DFT results

With r2SCAN, we obtain for Hf2ZrRu3 (No. 164) (remark: metallic, and in good metals electrons carry most of the heat) a B/G of 2.00, a compressional wave velocity of 5.27 km s⁻¹, a transverse sound velocity of 2.89 km s⁻¹, a mean sound speed of 3.22 km s⁻¹, a Debye temperature TD of 373 K and a minimum phonon thermal conductivity of 0.93 W/(m K).